Calculated properties

chalcopyrite magnesium germanium phosphide
functional: DFT-PBEsol
volume of the conventional unit cell: 351.0 Å³
number of atoms in the cell: 16

LiAuO (I4/mmm)
functional: r²SCAN+D3(BJ)-ATM
volume of the conventional unit cell (24 atoms): 316.1 Å³

Zn2AlGa3Se4S4 (P222)
functional: MS1
volume of the conventional unit cell: 317.2 Å³
number of atoms in the cell: 14

ZnIn2GeN4 (I-42m)
functional: MACE-MPA-0+D3(BJ) (machine-learned potential)
volume of the conventional unit cell (16 atoms): 215.0 Å³
volume per atom: 13.44 Å³

Hf2TaPtS8 (P3m1)
functional: rVV10
volume of the conventional unit cell (Z = 1): 254.8 Å³

Re4S4TeSe3 (R3m)
functional: MACE-MPA-0 (machine-learned potential)
volume of the conventional unit cell (hexagonal axes): 719.5 Å³
number of formula units Z: 3

MgNiO2 (C2/m)
functional: DFT-PBEsol
remark: not the ground state
volume of the conventional unit cell (8 atoms): 72.70 Å³

2H-silver
functional: EAM (force field)
volume of the conventional unit cell: 34.00 Å³
number of atoms in the cell: 2
volume per atom: 17.00 Å³

WRh2Al (P4/mmm)
functional: DFT-HSE06
volume of the conventional unit cell: 54.87 Å³
number of formula units Z: 1

L21 Ru2FeSn
functional: DFT-r2SCAN
volume of the conventional unit cell: 236.6 Å³
number of formula units Z: 4

NiMoO3 (R3c)
functional: r²SCAN+U
volume of the conventional unit cell (hexagonal axes, 30 atoms): 322.5 Å³

IrPS (Pca2_1)
functional: DFT-r2SCAN
volume of the conventional unit cell (Z = 4): 182.3 Å³